First-principles data

| Crystal | Symmetry | Theory | Result |
|---|---|---|---|
| TaW3 | P4/mmm | DFT (LDA) | unit cell volume (4 atoms) 62.88 Å³ |
| NaSbBr2F2 | P1 | DFT-r2SCAN | unit cell volume 158.8 Å³; number of formula units Z 1 |
| Cs3RbFeO3 | P-1 | PBE+U | conventional cell volume (Z = 2) 433.9 Å³ |
| chalcopyrite-type ZGP | - | vdW-DF2 | volume of the unit cell 354.0 Å³; number of atoms in the cell 16 |